When Sc2Pt9Zn (space group P4/mmm) is calculated with DFT (r2SCAN), the σ_abs/V for a small spherical nanoparticle in water at λ = 400–700 nm is 8.7 μm²/μm³ and the σ_abs/V for a small spherical nanoparticle in water at λ = 700–1350 nm is 5.1 μm²/μm³.

When ordered Mg0.2Cd0.8S (space group R3m, #160) is calculated with GW (G0W0 from r2SCAN), the calculated min. direct gap is 2.69 eV, the quasiparticle weight at the valence band maximum is 0.77, the Z_CBM is 0.81, the calculated band gap including spin-orbit coupling is 2.67 eV and the calculated minimum vertical band gap in the presence of SOC is 2.67 eV.

We ran LDA (VWN) on Sc4AuAg2Cd (space group R-3m) and found that its N(E) within ~0.2 eV of E_F is 0.944 states/eV per atom.

We ran DFT (r2SCAN) on SnHf3N2 (space group P6_3/mmc, #194) and found that its Bader volume averaged over Hf sites is 13.4 Å3, its Bader volume averaged over Sn sites is 24.9 Å3 and its Bader volume averaged over N sites is 12.0 Å3.